{"formula": "Sr2HfNbO6", "sg": "Fm-3m", "xc": "HSE06 hybrid DFT", "computed spin-resolved band gap (one channel) [eV]": 4.62}